1. Sr3Ti2O5F4 in I4/mmm, no. 139, (1 0 1)-oriented surface, F-terminated, with Sr beneath, from the bulk band edges: HSE06 CBM depth below vacuum 2.9 eV
2. Ca2Ag2Zn in P4/mbm: r2SCAN reflectance at 450 nm 71 %, reflectance at 550 nm 73 %, reflectance at 633 nm 77 %, reflectance at 650 nm 78 %
3. KLiSnTe2 in C2/m, no. 12: r²SCAN+rVV10 energy above the ground-state hull 42 meV atom⁻¹, E_coh 3.03 eV/atom, density ρ 4.20 g/cm3, energy of formation including the spin-orbit interaction -0.821 eV/atom
4. BaGa2GeSe6 in C2/c: r²SCAN+rVV10 effective mass m_n* for electrons 2° away from [10−1] 0.48 m₀, electron effective mass at 21° from c* 1.0 m₀, electron effective mass along the b axis 2.0 m₀
5. LiMnF4 in P21/c: r²SCAN+U ΔH_f -2.9 eV/atom
6. Fe5Ni in P4/mmm, no. 123: PBEsol (remark: not the ground state) net magnetization 2.0 μB/atom
7. ZnGaAl6 in P4/mmm, no. 123: r2SCAN shear modulus G 35.2 GPa, Young's modulus 93.0 GPa, Poisson ratio 0.32, density ρ 3.89 g/cm3, bulk modulus −V(∂P/∂V) 86.3 GPa, A^U 0.00
8. N4S5 in P21, no. 4: r²SCAN+D3(BJ) ΔH_f 0.6 eV/atom
9. Li2RhH4 in I4/mmm, no. 139: r2SCAN reflectance at 450 nm 50 %, reflectance at 550 nm 53 %, reflectance at 633 nm 39 %, reflectance at 650 nm 35 %
10. ordered Mg0.5Zn0.5Te in Pmn21, no. 31: r2SCAN (remark: signs depend on the cell's orientation) second harmonic generation (SHG) coefficient d31 -27.6 pm/V, second harmonic generation (SHG) coefficient d32 24.3 pm/V, second harmonic generation (SHG) coefficient d33 -1.21 pm/V
11. YRh2Si2 in I4/mmm, no. 139: r2SCAN B_0 165 GPa
12. Sn4SiSe6 in Cc: r²SCAN+rVV10 calculated smallest same-k valence-to-conduction gap with SOC 1.18 eV
13. Sc2(CO3)3 in I213, no. 199, mobile electrons: HSE06+SOC (remark: The electrons are so heavy that they may hop rather than move in bands, which the calculation assumes) S (600 K, doping 1e+18 cm⁻³) -841 μV/K, S (600 K, doping 1e+19 cm⁻³) -642 μV/K, S (600 K, doping 1e+20 cm⁻³) -444 μV/K, S (600 K, doping 1e+21 cm⁻³) -245 μV/K
14. V2Ir3Hg in P4/mmm: PET-OMAD-S (machine-learned potential) polycrystalline shear modulus in the Voigt-Reuss-Hill approximation 69.06 GPa, Hill-averaged Young's modulus 188.0 GPa, second-order elastic constant C11 367.8 GPa, second-order elastic constant C12 122.0 GPa, second-order elastic constant C13 188.0 GPa, second-order elastic constant C33 304.3 GPa
15. BaMn2Sn2 in I4/mmm, no. 139: r2SCAN lightness (L*) 74, a* value 3, color parameter b* -1, C*_ab 3
16. WPt4 in I4/m: a learned potential, on slabs that it relaxed and DFT didn't Wulff-averaged surface energy from slabs optimized by a machine learning interatomic potential without DFT relaxation 2.74 J m⁻², Wulff area fraction of the main facet family from slabs relaxed with a machine-learning potential but not with DFT 64 %, flatness of the equilibrium crystal shape from slabs relaxed with a machine-learning potential rather than DFT 1, Wulff shape elongation (MLIP-relaxed slabs, no DFT relaxation) 1.02, Wulff shape sphericity (MLIP-relaxed slabs, no DFT relaxation) 0.93